Calculated properties

When monoclinic ZrMn3S5 [No. 8] is calculated with r2SCAN+rVV10, the conventional cell volume (18 atoms) is 369.7 Å³. When monoclinic In2STeSe [No. 9] is calculated with PET-OMAD-S+D3(BJ) (machine-learned potential), the conventional cell volume (Z = 4) is 556.2 Å³.